Crystal & Symmetry & Theory & Calculated electronic band gap [eV] \\
\hline
orthorhombic Ge$_{15}$Si$_{3}$Se$_{28}$S$_{8}$ & Pmm2, orthorhombic & HSEsol & 1.1 \\